{"compound": "Zr2HfC3", "space_group": "P-3m1, No. 164", "method": "r2SCAN meta-GGA", "percent change of axes for 1 percent of volume (a)": 0.34, "percent change of axes for 1 percent of volume (c)": 0.33}
{"compound": "Nb2CAs MAX phase", "method": "r2SCAN meta-GGA", "percent change of axes for 1 percent of volume (a)": 0.37, "percent change of axes for 1 percent of volume (c)": 0.27}